{"compound": "intermetallic TiTa2Pt", "space_group": "Ama2", "method": "r2SCAN", "unit cell volume (16 atoms) [Å³]": 267.3}
{"compound": "intermetallic HfPt2Ga", "space_group": "P63/mmc", "method": "r2SCAN", "unit cell volume (8 atoms) [Å³]": 136.0}
{"compound": "MnB2O4", "space_group": "I-4", "method": "r2SCAN", "unit cell volume [Å³]": 121.8, "number of atoms in the cell": 14}
{"compound": "Th2N2S", "space_group": "P-3m1", "method": "HSE06", "unit cell volume [Å³]": 96.00, "number of atoms in the cell": 5}
{"compound": "AgHg2InTe4 (silver mercury indium telluride)", "space_group": "I-42m", "method": "vdW-DF2", "unit cell volume (Z = 2) [Å³]": 636.4, "volume per atom [Å³]": 39.77}
{"compound": "intermetallic Pt3Ni2Al", "space_group": "Cmmm", "method": "r2SCAN", "remark": "doubtful", "unit cell volume (24 atoms) [Å³]": 323.1}
{"compound": "MoSi3C4", "space_group": "P-43m", "method": "PBE", "remark": "not the ground state", "unit cell volume (8 atoms) [Å³]": 91.31}
{"compound": "Al3Rh3Ni2PdZn3", "space_group": "Imm2", "method": "MACE-MPA-0 (machine-learned potential)", "unit cell volume (Z = 2) [Å³]": 320.2}
{"compound": "4Hb-TaS2", "space_group": "P63/mmc", "method": "rVV10", "unit cell volume (Z = 4) [Å³]": 237.5}
{"compound": "LuMoO4(OH)", "space_group": "P212121", "method": "r2SCAN", "unit cell volume (Z = 4) [Å³]": 465.9}
{"compound": "intermetallic Nb4Mn3Fe", "space_group": "Pmmm", "method": "PET-OMat-S (machine-learned potential)", "unit cell volume (Z = 1) [Å³]": 116.0, "volume per atom [Å³]": 14.49}
{"compound": "SrGeSb2O8", "space_group": "C2/m", "method": "CAM-B3LYP", "unit cell volume [Å³]": 351.1, "number of atoms in the cell": 24}
{"compound": "CdCr2TiO6 (cadmium chromium titanium oxide)", "space_group": "R3", "method": "PBEsol", "unit cell volume (hexagonal axes) [Å³]": 311.2, "number of formula units Z": 3}
{"compound": "LaIr3Rh2", "space_group": "P6/mmm", "method": "optB88-vdW", "unit cell volume [Å³]": 107.6, "number of formula units Z": 1}
{"compound": "SrCaLaH7 (strontium calcium lanthanum hydride)", "space_group": "P3m1", "method": "r2SCAN", "unit cell volume (10 atoms) [Å³]": 134.0}
{"compound": "Hf3(BO3)4", "space_group": "I432", "method": "r2SCAN", "unit cell volume (38 atoms) [Å³]": 417.6}
{"compound": "Li2CrO3 (lithium chromium oxide)", "space_group": "Immm", "method": "HSE06", "unit cell volume (Z = 2) [Å³]": 96.72, "volume per atom [Å³]": 8.060}
{"compound": "ordered LaIn0.125Al0.875O3", "space_group": "Pm-3m", "method": "HSE06", "unit cell volume (40 atoms) [Å³]": 446.4}
{"compound": "intermetallic AgCu2Sn4", "space_group": "R-3m", "method": "PET-OMat-S (machine-learned potential)", "unit cell volume (hexagonal axes) [Å³]": 463.2, "number of atoms in the cell": 21}
{"compound": "Ba8PdN2 (barium palladium nitride)", "space_group": "C2/m", "method": "r2SCAN+rVV10", "unit cell volume [Å³]": 1110, "number of formula units Z": 2}
{"compound": "(NO)(CO2)(BF4)", "space_group": "P21/m", "method": "r2SCAN+rVV10", "unit cell volume [Å³]": 253.6, "number of atoms in the cell": 20, "volume per atom [Å³]": 12.68}
{"compound": "MnPS3", "space_group": "C2/m", "method": "BEEF-vdW", "unit cell volume (Z = 4) [Å³]": 446.8}
{"compound": "Cd8ZrTi3O16 (cadmium zirconium titanium oxide)", "space_group": "P2", "method": "PBEsol", "unit cell volume [Å³]": 372.1, "number of formula units Z": 1, "volume per atom [Å³]": 13.29}
{"compound": "TiSn3S4Se4", "space_group": "C2/m", "method": "r2SCAN", "unit cell volume (24 atoms) [Å³]": 591.6}